When hexagonal BaCu2 [#191] is calculated with r2SCAN, the real part of the relative permittivity at 633 nm is -4.5 and the ε_2 at 633 nm is 13.
We ran r2SCAN+U on double perovskite Ca2CrMoO6 and found that its second-order elastic constant C11 is 285 GPa, its second-order elastic constant C12 is 150 GPa, its second-order elastic constant C13 is 111 GPa, its second-order elastic constant C22 is 289 GPa, its second-order elastic constant C23 is 107 GPa and its second-order elastic constant C33 is 329 GPa.